Simulation summary

Crystal & Symmetry & Theory & Mean atomic volume [A^3/atom] \\
\hline
AgBaDyTe$_{3}$ & Cmcm & r²SCAN+rVV10 & 31.9 \\
MoPt$_{3}$ & Pm$\bar{3}$m & GGA-PBEsol & 15.1 \\